| Formula | Symmetry | Theory | Result |
|---|---|---|---|
| Fe5Ni | P4/mmm | r²SCAN | (ρλ)_max (worst transport axis) 11.6 ×10⁻¹⁶ Ω m²; spin polarisation of the current 57 % |
| NbV2C2 | R-3m | r²SCAN | (ρλ)_max (worst transport axis) 10.7 ×10⁻¹⁶ Ω m² |
| ScZn3Zr | Cmcm | r²SCAN | (ρλ)_max (worst transport axis) 41.2 ×10⁻¹⁶ Ω m² |
| W2IrB2 | Immm | r²SCAN | (ρλ)_max (worst transport axis) 18.2 ×10⁻¹⁶ Ω m² |
| Au2Ba6OPt | P2_1/c | r²SCAN | (ρλ)_max (worst transport axis) 59.3 ×10⁻¹⁶ Ω m² |
| FeNi9Al2 | P4/mmm | r²SCAN | (ρλ)_max (worst transport axis) 17.1 ×10⁻¹⁶ Ω m²; spin polarisation of the current 49 % |
| niobium dioxide | C2/m | r²SCAN | (ρλ)_max (worst transport axis) 447 ×10⁻¹⁶ Ω m² |
| Er3Os | Pnma | r²SCAN | (ρλ)_max (worst transport axis) 34.6 ×10⁻¹⁶ Ω m² |
| Ta9Te8 | P1 | r²SCAN | (ρλ)_max (worst transport axis) 251 ×10⁻¹⁶ Ω m² |
| Ir4MnSi3Zr2 | P-4m2 | r²SCAN | (ρλ)_max (worst transport axis) 32.2 ×10⁻¹⁶ Ω m² |
| Ba9N2Sb3 | P-3m1 | r²SCAN+rVV10 | (ρλ)_max (worst transport axis) 38.9 ×10⁻¹⁶ Ω m²; spin polarisation of the current 0.0 % |
| CrMnSc | I2_12_12_1 | r²SCAN | (ρλ)_max (worst transport axis) 75.8 ×10⁻¹⁶ Ω m² |